We ran PBEsol + SOC on CuPt$_{2}$Sr$_{2}$ (Immm, No. 71) and found that its TCR at room temperature is 0.34 % per K, its ρ(77 K) is 3.4 uOhm cm, its ρ$_{wire}$ (8 nm, 300 K, best of three axes) is 25 uOhm cm, its electronic mean free path λ at room temperature weighted by contribution to the current is 13 nm, its Drude scattering time τ at room temperature is 20 fs and its Wiedemann–Franz electronic thermal conductivity at room temperature is 44 W/(m·K).
We ran r²SCAN on SnCa$_{2}$Ge$_{2}$ (P4/mbm, No. 127) and found that its TCR at room temperature is 0.35 % per K, its ρ(77 K) is 7.5 uOhm cm, its ρ$_{wire}$ (8 nm, 300 K, best of three axes) is 51 uOhm cm, its electronic mean free path λ at room temperature weighted by contribution to the current is 5.4 nm, its Drude scattering time τ at room temperature is 7.2 fs and its Wiedemann–Franz electronic thermal conductivity at room temperature is 19 W/(m·K).
We ran r²SCAN on GaZnEr (P6$_{3}$mc, No. 186) and found that its TCR at room temperature is 0.36 % per K, its ρ(77 K) is 2.9 uOhm cm, its ρ$_{wire}$ (8 nm, 300 K, best of three axes) is 42 uOhm cm, its electronic mean free path λ at room temperature weighted by contribution to the current is 29 nm, its Drude scattering time τ at room temperature is 41 fs and its Wiedemann–Franz electronic thermal conductivity at room temperature is 43 W/(m·K).
We ran r²SCAN on C40 NbGe$_{2}$ and found that its TCR at room temperature is 0.37 % per K, its ρ(77 K) is 7.4 uOhm cm, its ρ$_{wire}$ (8 nm, 300 K, best of three axes) is 59 uOhm cm, its electronic mean free path λ at room temperature weighted by contribution to the current is 4.2 nm, its Drude scattering time τ at room temperature is 7.2 fs and its Wiedemann–Franz electronic thermal conductivity at room temperature is 13 W/(m·K).
We ran r²SCAN on Nd$_{5}$Sb$_{3}$ (P6$_{3}$/mcm, No. 193) and found that its TCR at room temperature is 0.34 % per K, its ρ(77 K) is 14 uOhm cm, its ρ$_{wire}$ (8 nm, 300 K, best of three axes) is 47 uOhm cm, its electronic mean free path λ at room temperature weighted by contribution to the current is 3.5 nm, its Drude scattering time τ at room temperature is 8.9 fs and its Wiedemann–Franz electronic thermal conductivity at room temperature is 10 W/(m·K).
We ran r²SCAN on BiIn$_{2}$Te (R-3m, No. 166) and found that its TCR at room temperature is 0.34 % per K, its ρ(77 K) is 5.3 uOhm cm, its ρ$_{wire}$ (8 nm, 300 K, best of three axes) is 46 uOhm cm, its electronic mean free path λ at room temperature weighted by contribution to the current is 7.5 nm, its Drude scattering time τ at room temperature is 6.0 fs and its Wiedemann–Franz electronic thermal conductivity at room temperature is 31 W/(m·K).
When Ti$_{3}$AgS$_{6}$ (P-31c, No. 163) is calculated with r²SCAN, the TCR at room temperature is 0.38 % per K, the ρ(77 K) is 14 uOhm cm, the ρ$_{wire}$ (8 nm, 300 K, best of three axes) is 99 uOhm cm, the electronic mean free path λ at room temperature weighted by contribution to the current is 3.3 nm, the Drude scattering time τ at room temperature is 9.7 fs and the Wiedemann–Franz electronic thermal conductivity at room temperature is 7.3 W/(m·K).